[HSE06 hybrid DFT] K2Ga2As2O (C2/m): theoretical band gap = 1.70 eV
[HSE06 hybrid DFT] Cu1 N4 Zr3 (I4/mmm, tetragonal): theoretical band gap = 0.00 eV
[r2SCAN meta-GGA] Ag1 F6 Te1 (Fm-3m, cubic): theoretical band gap = 0.00 eV
[GW (G0W0 from HSE06)] As4 Be1 Ge2 Zn1 (I-42m, tetragonal): theoretical band gap = 0.75 eV
[DSH] Cl4 Sr1 Zn1 (I41/a, tetragonal): theoretical band gap = 7.76 eV
[r2SCAN+rVV10] Cl8 Cs5 I1 S4 U2 (Immm, orthorhombic): theoretical band gap = 0.93 eV
[HSE06 hybrid DFT] B1 Ga3 N1 P3 (Amm2, orthorhombic): theoretical band gap = 0.55 eV
[HSE06+D3(BJ)] C6N4 (P21/c), at 0.5 GPa: theoretical band gap = 3.13 eV